First-principles data

According to r2SCAN+rVV10, the trigonal Zr₅Te₆(101̄1)/pyrite-type PtAs₂(100) interface has a d_min (film–substrate) of 2.54 Å and a dipole potential step across the interface of -1.03 eV.

According to r2SCAN+rVV10, the cubic TaC(100)/cubic CaO(100) interface has a d_min (film–substrate) of 1.99 Å and a dipole potential step across the interface of 2.23 eV.